DFT results

We ran HSE06 on Ra2BaWO6 (space group R-3) and found that its volume of the unit cell (hexagonal axes) is 522.9 Å³ and its number of formula units Z is 3.

We ran PBEsol on trigonal In3NiPd (space group P3m1) and found that its volume of the unit cell (Z = 1) is 92.60 Å³.

We ran r²SCAN on tetragonal IrUSi3 (space group I4mm) and found that its volume of the unit cell is 171.5 Å³, its number of formula units Z is 2 and its volume per atom is 17.15 Å³.

We ran r²SCAN on Ta3NbNi2 (space group Fmm2) and found that its cell volume is 371.8 Å³ and its number of formula units Z is 4.

We ran r²SCAN on orthorhombic barium titanium selenide (space group Cmc2_1) and found that its unit cell volume (20 atoms) is 528.0 Å³.

We ran r²SCAN on HgCu5 (space group Amm2) and found that its unit cell volume is 157.9 Å³ and its number of atoms in the cell is 12.

We ran HSE06 on orthorhombic Ti2SnO (space group Cmmm) and found that its volume of the conventional unit cell is 124.4 Å³ and its number of formula units Z is 2.

When monoclinic RhMn2Se4 (space group C2/m) is calculated with r²SCAN, the cell volume V (Z = 2) is 272.0 Å³ and the volume per atom is 19.43 Å³.